ScV2Ga4 in I4/mmm was studied in PBEsol+DMFT, where its γ equals 11.207 mJ/(mol K²).
Hf3MoC4 in Cmmm was studied in PBEsol+DMFT, where its γ equals 7.872 mJ/(mol K²).
Ti2Cu3 in I4/mmm was studied in PBEsol+DMFT, where its γ equals 19.820 mJ/(mol K²).
the ScCoPtGa(110) surface in F4̄3m (t_film = 4.3 Å) was studied in PBEsol+DMFT, where its γ equals 7.016 mJ/(mol K²).
VAu in P4/mmm was studied in PBEsol+DMFT, where its γ equals 13.372 mJ/(mol K²).
TaCo₆Al₅ in Cmmm was studied in PBEsol+DMFT, where its γ equals 42.58 mJ/(mol K²).
anti-CdI2-type Ti2O in P-3m1 was studied in PBEsol+DMFT, where its γ equals 2.997 mJ/(mol K²).
Within PBEsol+DMFT, TiTa₂Se₄ in C2/m is found to have a γ of 37.737 mJ/(mol K²).
Within PBEsol+DMFT, TaCoAg₂Al₄ in P4/mmm is found to have a γ of 30.584 mJ/(mol K²).
Co₂Ni₂Cu₃ in Imm2 (-1.5% uniaxial strain parallel to [001]) was studied in PBEsol+DMFT, where its γ equals 120.19 mJ/(mol K²).
Within PBEsol+DMFT, SnTi₂Se₆ in R3̄ is found to have a γ of 5.040 mJ/(mol K²).
Within PBEsol+DMFT, Co₄PtNi₃ in C2/m is found to have a γ of 126.88 mJ/(mol K²).